First-principles data

At the r²SCAN level, Ti2Al (P-62m) shows a density of states N(E) averaged over approximately E_F ± 0.2 eV of 0.583 states/eV per atom.

According to r²SCAN, YSc3As4 (Cmmm) has a C44 of 47.6 GPa, a C55 of 82.5 GPa and a C66 of 47.8 GPa.